{"formula": "TiSiO4", "sg": "F-43m", "xc": "GGA-PBEsol", "static dielectric constant": 5, "measured": "Ti0.5Si0.5O2 (alloy): static permittivity = 23 (sol-gel film calcined at 600 C, 0.5 kHz to 13 MHz, approximate)"}
{"formula": "CdBr2", "sg": "#164", "xc": "HSEsol", "formation energy [eV/atom]": -1.0, "measured": "CdBr2 (R-3m): formation enthalpy = -316.2 kJ/mol (298 K)"}
{"formula": "CuGaSi2As4", "sg": "#121", "xc": "r2SCAN+rVV10", "magnetic moment [μB/atom]": 0.0}
{"formula": "CsNaMnF5", "sg": "#38", "xc": "r2SCAN+U", "density [g/cm³]": 3.42, "energy above competing phases [meV/atom]": 29}
{"formula": "ScOI", "sg": "#12", "xc": "HSE", "calculated least direct gap [eV]": 3.30}
{"formula": "RbBa2Si2Cl", "sg": "#65", "xc": "GGA-PBEsol", "volume [Å³/atom]": 33}
{"formula": "CsLu(CO3)2", "sg": "P-4m2", "xc": "HSE", "magnetic moment [μB/atom]": 0.0}
{"formula": "PbCu2F6", "sg": "#5", "xc": "r²SCAN", "density [g/cm³]": 5.86, "energy above competing phases [meV/atom]": 42, "cohesive energy [eV/atom]": 3.80}
{"formula": "MgAl2O4 spinel", "xc": "GGA-PBEsol", "lowest optical phonon at the zone centre (negative if imaginary) [cm⁻¹]": 253.3, "mean lattice thermal conductivity at 300 K [W/(m K)]": 33.36, "mean lattice thermal conductivity at 300 K with a single isotope of each element [W/(m K)]": 33.76, "measured": "thermal conductivity = 0.15 W/(cm K), or 15 W/(m K) (spinel, single crystal, 298 K)"}
{"formula": "Ag2MgBr4", "sg": "#227", "case": "ion: Ag, by: vacancy, directions: 3", "xc": "PBEsol (on a learned potential's structures, which DFT didn't relax again where its forces were small, with any size correction from that potential's own relaxations)", "migration barrier for Ag by vacancies in all three directions [eV]": 0.06}
{"formula": "LiCo6P4", "sg": "#187", "xc": "r²SCAN", "formation energy [eV/atom]": -0.6}
{"formula": "PtCuSn2", "sg": "P-3m1", "xc": "GGA-PBEsol", "resistivity at 300 K of a square wire 8 nm wide [μΩ cm]": 20.8}
{"formula": "Na2Al2O(BO3)2", "sg": "#5", "xc": "r²SCAN", "magnetic moment [μB/atom]": 0.0}
{"formula": "AlBP2", "sg": "#156", "case": "(11-20) in-plane biaxial strain of +1%, no out-of-plane cell relaxation", "xc": "GGA-PBE", "hole mass (harmonic mean over directions) [m_e]": 0.407, "energy relative to the unstrained cell [meV/atom]": 2.727, "mean in-plane stress, positive in tension [GPa]": 2.714}
{"formula": "HgIn2S4", "sg": "Fd-3m", "xc": "the Wannier-Mott model (on r2SCAN's masses and permittivity)", "radius of the exciton by the Wannier-Mott model [Å]": 48.1, "binding energy of the exciton by the Wannier-Mott model [eV]": 0.019}
{"formula": "WTa2Pt", "sg": "#123", "xc": "PET-OMat-S (machine-learned potential)", "lowest optical phonon at the zone centre (negative if imaginary) [cm⁻¹]": 68.90}